orthorhombic CrVO4 (Cmcm) by r2SCAN -> cell volume (24 atoms) 274.6 Å³